Calculated properties

Formula; Space group; Theory; States at Fermi level with spin-orbit coupling [per eV per atom]
Ir2MnTe6; C2/m; r2SCAN; 0.39